{"compound": "rhombohedral Mn3FeSe6", "space_group": "R3", "method": "HSE06", "theoretical single-spin-channel band gap [eV]": 2.27}
{"compound": "Ag6GeF12", "space_group": "R-3", "method": "HSE06", "theoretical single-spin-channel band gap [eV]": 3.61}